compound & symmetry & system & theory & remark & result \\
\hline
orthorhombic NiGe & Pnma & dilute-limit Ag incorporation & r2SCAN meta-GGA & it replaces Ge & heat of solution at saturation 1.09 eV; change of volume 2.9 Å³ per solute atom \\
Nb6Zn7 & R-3m & dilute Al solute & r2SCAN meta-GGA & it replaces Zn & heat of solution at saturation -0.10 eV; change of volume 1.0 Å³ per solute atom \\
Ta4AlC3 MAX phase & - & dilute-limit Si incorporation & r2SCAN meta-GGA & it replaces Al & heat of solution at saturation 0.74 eV; change of volume -2.7 Å³ per solute atom \\
TiAl3 & I4/mmm & dilute-limit Mn incorporation & r2SCAN meta-GGA & it replaces Ti & heat of solution at saturation 0.44 eV; change of volume -3.3 Å³ per solute atom; solute moment 3.2 μB \\
AlB2-type YB2 & P6/mmm & dilute Ba_Y defect & r2SCAN meta-GGA & - & heat of solution at saturation 4.86 eV; change of volume 8.9 Å³ per solute atom \\
YB6 & Pm-3m & dilute-limit Al incorporation & r2SCAN meta-GGA & it replaces Y & heat of solution at saturation 2.29 eV; change of volume 4.4 Å³ per solute atom; strongest binding with a neighbouring vacancy 0.06 eV \\
HfGe2 & Cmcm & dilute In solute & r2SCAN meta-GGA & it replaces Ge & heat of solution at saturation 0.33 eV; change of volume 5.1 Å³ per solute atom \\
Ta3S2 & Aem2 & dilute-limit Al incorporation & r2SCAN meta-GGA & it replaces Ta & heat of solution at saturation 0.50 eV; change of volume -4.7 Å³ per solute atom \\
Ca2Zn15Ga2 & R-3m & dilute-limit Cu incorporation & r2SCAN meta-GGA & it replaces Zn & heat of solution at saturation -0.14 eV; change of volume -3.7 Å³ per solute atom \\
Ti6Sn2O & P-3m1 & dilute-limit Pd incorporation & r2SCAN meta-GGA & it replaces Sn & heat of solution at saturation 0.62 eV; change of volume -6.1 Å³ per solute atom \\
Eu3InO & Pm-3m & dilute-limit Co incorporation & r2SCAN+rVV10 & it replaces In & heat of solution at saturation 0.73 eV; change of volume -6.8 Å³ per solute atom; solute moment -1.8 μB \\
Ni3Sn4 & C2/m & dilute-limit Pd incorporation & r2SCAN meta-GGA & it replaces Ni & heat of solution at saturation 0.06 eV; change of volume 7.1 Å³ per solute atom \\
B20 CoSi & P213 & dilute-limit Fe incorporation & r2SCAN meta-GGA & it replaces Co & heat of solution at saturation 0.11 eV; change of volume 1.2 Å³ per solute atom; solute moment 1.0 μB \\
BaAs3 & C2/m & dilute-limit Hf incorporation & r2SCAN+rVV10 & it replaces Ba & heat of solution at saturation 2.97 eV; change of volume -15.2 Å³ per solute atom \\
orthorhombic SrRuO3 & - & dilute-limit Si incorporation & r2SCAN meta-GGA & it replaces Ru & heat of solution at saturation 1.83 eV; change of volume -11.0 Å³ per solute atom \\
Mo2Ga2C & P63/mmc & dilute-limit Al incorporation & r2SCAN meta-GGA & it replaces Ga & heat of solution at saturation 0.29 eV; change of volume -2.7 Å³ per solute atom \\
hexagonal MgB2 & - & dilute-limit Mo incorporation & r2SCAN meta-GGA & it replaces Mg & heat of solution at saturation 0.13 eV; change of volume -4.0 Å³ per solute atom; solute moment 0.7 μB \\
FeSi2 & P4/mmm & dilute Hf solute & r2SCAN meta-GGA & it replaces Si & heat of solution at saturation 2.52 eV; change of volume 11.6 Å³ per solute atom \\
Sr2AuN & Cmcm & dilute Hf solute & r2SCAN meta-GGA & it replaces Sr & heat of solution at saturation 0.07 eV; change of volume -12.0 Å³ per solute atom \\
KSbO3-type La3Ir3O11 & - & dilute-limit Sb incorporation & r2SCAN meta-GGA & it replaces Ir & heat of solution at saturation 0.39 eV; change of volume 3.0 Å³ per solute atom \\
ZrTi7N8 & Fm-3m & dilute-limit Al incorporation & r2SCAN meta-GGA & it replaces Zr & heat of solution at saturation 0.54 eV; change of volume -7.4 Å³ per solute atom \\
Nb5GaSn2 & I4/mcm & dilute Y solute & r2SCAN meta-GGA & it replaces Nb & heat of solution at saturation 1.58 eV; change of volume 10.6 Å³ per solute atom \\
Zr4Fe2N & Fd-3m & dilute-limit Cu incorporation & r2SCAN meta-GGA & it replaces Fe & heat of solution at saturation -0.06 eV; change of volume 1.1 Å³ per solute atom \\